* tetragonal La2PdCuAs2O2 in No. 115: DFT-r2SCAN elastic constant (C11) 171 GPa, elastic constant (C12) 55.5 GPa, elastic constant (C13) 66.2 GPa, elastic constant (C33) 98.6 GPa, elastic constant (C44) 34.8 GPa, elastic constant (C66) 46.7 GPa
* orthorhombic CrCoAs2 in No. 31: DFT-r2SCAN elastic constant (C11) 161 GPa, elastic constant (C12) 76.6 GPa, elastic constant (C13) 34.8 GPa, elastic constant (C22) 205 GPa, elastic constant (C23) 81.6 GPa, elastic constant (C33) 152 GPa
* hexagonal PdZn5 in No. 189: DFT-r2SCAN elastic constant (C11) 164 GPa, elastic constant (C12) 91.0 GPa, elastic constant (C13) 88.4 GPa, elastic constant (C33) 201 GPa, elastic constant (C44) 55.2 GPa
* orthorhombic CaPtSi2 in No. 63: DFT-r2SCAN elastic constant (C44) 59.4 GPa, elastic constant (C55) 42.7 GPa, elastic constant (C66) 42.8 GPa
* monoclinic Ga2Se2S in No. 9: DFT-r2SCAN elastic constant (C46) -1.9 GPa
* cubic Pd3Ga7 in No. 229: DFT-r2SCAN elastic constant (C11) 187 GPa, elastic constant (C12) 68.8 GPa, elastic constant (C44) 40.3 GPa
* La3GeN in Pm-3m: r2SCAN+rVV10 elastic constant (C11) 162 GPa, elastic constant (C12) 38.0 GPa, elastic constant (C44) 35.7 GPa
* SmTaO4 in P2/c: DFT-r2SCAN elastic constant (C11) 304 GPa, elastic constant (C12) 105 GPa, elastic constant (C13) 132 GPa, elastic constant (C22) 213 GPa, elastic constant (C23) 101 GPa, elastic constant (C33) 311 GPa
* La2CoCuAg in P21/m: DFT-r2SCAN elastic constant (C11) 68.7 GPa, elastic constant (C12) 46.7 GPa, elastic constant (C13) 37.4 GPa, elastic constant (C22) 90.5 GPa, elastic constant (C23) 46.7 GPa, elastic constant (C33) 69.5 GPa
* orthorhombic LaPd4Ge in No. 65: DFT-r2SCAN elastic constant (C11) 185 GPa, elastic constant (C12) 103 GPa, elastic constant (C13) 101 GPa, elastic constant (C22) 200 GPa, elastic constant (C23) 112 GPa, elastic constant (C33) 219 GPa
* tetragonal BaBi4O6Br2 in No. 139: r2SCAN+rVV10 elastic constant (C11) 118 GPa, elastic constant (C12) 71.5 GPa, elastic constant (C13) 24.7 GPa, elastic constant (C33) 39.8 GPa, elastic constant (C44) 24.3 GPa, elastic constant (C66) 61.2 GPa
* tetragonal Sc2Ni4ZnGe3 in No. 115: DFT-r2SCAN elastic constant (C11) 194 GPa, elastic constant (C12) 87.5 GPa, elastic constant (C13) 128 GPa, elastic constant (C33) 190 GPa, elastic constant (C44) 50.6 GPa, elastic constant (C66) 44.2 GPa